Calculations on Al3BC3 in P63/mmc with r2SCAN+rVV10 yield a unit cell volume of 158.5 Å³ and a number of formula units Z of 2.